Calculated properties

r²SCAN gives Co2NiAl4 (R-3m, No. 166) an elastic stiffness constant C11 of 309 GPa, an elastic stiffness constant C12 of 97.6 GPa, an elastic stiffness constant C13 of 86.5 GPa, an elastic stiffness constant C33 of 275 GPa, an elastic stiffness constant C44 of 95.5 GPa and an elastic stiffness constant C14 of 3.5 GPa. r2SCAN+U+rVV10 gives C6H12CaMnO12 (C2/c, No. 15) an elastic stiffness constant C11 of 36.7 GPa, an elastic stiffness constant C12 of 31.8 GPa, an elastic stiffness constant C13 of 13.8 GPa, an elastic stiffness constant C22 of 83.1 GPa, an elastic stiffness constant C23 of 19.5 GPa and an elastic stiffness constant C33 of 72.5 GPa. r²SCAN gives La2Mg4PtCu (Amm2) an elastic stiffness constant C44 of 27.6 GPa, an elastic stiffness constant C55 of 31.4 GPa and an elastic stiffness constant C66 of 50.3 GPa. r²SCAN predicts that MnNi4Ga (C2/m) has an elastic stiffness constant C11 of 278 GPa, an elastic stiffness constant C12 of 170 GPa, an elastic stiffness constant C13 of 99.8 GPa, an elastic stiffness constant C22 of 230 GPa, an elastic stiffness constant C23 of 159 GPa and an elastic stiffness constant C33 of 281 GPa.